compound  symmetry  system  theory  mean distance from Hf to its 8 nearest neighbours [Å]  mean distance from Ti to its 8 nearest neighbours [Å]
HfTiGe2O8  P2/c  (2,2) superlattice  DFT-r2SCAN  2.174  2.117